DFT results

| Compound | Symmetry | Functional | Intrinsic Seebeck coefficient at 900 K with DOS scattering [μV/K] |
|---|---|---|---|
| NaNdSe2 | R-3m | r2SCAN+SOC | -729 |